Simulation summary

Compound  Symmetry  Functional  Result
tetragonal Sn2BeZnCs4Te8  P4_2/nnm  r²SCAN+rVV10  κL along the highest-κ direction at 300 K (r2SCAN, BTE) 1.61 W m⁻¹ K⁻¹
monoclinic ordered Hf1.5Ti1.5MoGa2  C2/m  BEEF-vdW  enthalpy of formation -0.38 eV atom⁻¹